According to r²SCAN, the zinc indium tin oxide ZnIn2SnO6 (R3) has a hydrogenic donor binding energy of 19.1 meV, a donor Bohr radius of 28.7 Å and an ε_static (point-charge screening) of 13.2.
At the r²SCAN level, Li3AlP2 (Cmce) shows a hydrogenic donor binding energy of 58.1 meV, a donor Bohr radius of 11.7 Å and an ε_static (point-charge screening) of 10.4.